First-principles data

Task: estimate the r2SCAN result for CaMgAuAl in Amm2.
Answer: theoretical electronic band gap E_g with SOC included 0.00 eV

Task: estimate the r2SCAN result for intermetallic Au2Sn in I4/mmm.
Answer: theoretical electronic band gap E_g with SOC included 0.00 eV

Task: estimate the HSE06 result for the cobalt niobium telluride CoNbTe5 in Cmcm.
Answer: theoretical electronic band gap E_g with SOC included 0.00 eV

Task: estimate the r2SCAN result for LiFePt6 in Fm-3m.
Answer: theoretical electronic band gap E_g with SOC included 0.00 eV

Task: estimate the HSE06 result for Sr2AgSb in Amm2.
Answer: theoretical electronic band gap E_g with SOC included 0.00 eV

Q: What does HSE06 give for a random alloy of MoS1.5Te0.5 in P63/mmc?
A: The theoretical electronic band gap E_g with SOC included is 1.42 eV, the theoretical min. direct E_g (sampled k-points) is 2.51 eV and the theoretical band gap bowing parameter is 0.02 eV.

Q: What does HSE06 give for a random alloy of Mo0.857W0.143Se2 in R3m?
A: The theoretical electronic band gap E_g with SOC included is 1.38 eV, the theoretical minimum direct band gap is 1.90 eV, the theoretical band gap bowing parameter is 0.03 eV and the E_g bowing b including spin-orbit effects is -0.02 eV.

Q: What does r2SCAN give for intermetallic SrCa2Pt2 in Cmc2_1?
A: The theoretical electronic band gap E_g with SOC included is 0.00 eV.

Q: What does r2SCAN give for intermetallic Ti3TaPd2 in P4/mmm?
A: The theoretical electronic band gap E_g with SOC included is 0.00 eV.

Q: What does HSE06 give for Ag2Ga3AlO6(OH)2 in Pm?
A: The theoretical electronic band gap E_g with SOC included is 3.10 eV.

Q: What does HSE06 give for Ca2Rh3IrAs4 in P-4m2?
A: The theoretical electronic band gap E_g with SOC included is 0.00 eV.

Q: What does r²SCAN+rVV10 give for the calcium platinum bismuth oxide Ca4PtBiO in I4mm?
A: The theoretical electronic band gap E_g with SOC included is 0.00 eV.